| crystal | symmetry | system | method | G0W0 quasiparticle band gap with an HSE06 starting point [eV] | minimum spin-conserving direct band gap (HSE06+G0W0) [eV] | spin splitting of the conduction band edge (HSE06+G0W0) [eV] | energy separation between spin-up and spin-down valence band maxima from one-shot GW on HSE06 [eV] |
|---|---|---|---|---|---|---|---|
| alpha-MnS | Fm3̄m, no. 225 | start: HSE06 | G₀W₀@HSE06 | 3.42 | 3.84 | 0.00 | 0.00 |